[HSE06 + SOC] YHSe [P-6m2], p-type transport: Seebeck coefficient S at T = 600 K and doping concentration 1e+18 cm⁻³ = 431 uV/K, Seebeck coefficient S at T = 600 K and doping concentration 1e+19 cm⁻³ = 239 uV/K, Seebeck coefficient S at T = 600 K and doping concentration 1e+20 cm⁻³ = 88 uV/K
[DFT (r2SCAN)] CaY₄Se₅ [I4/m]: second-order elastic constant C16 = 28.2 GPa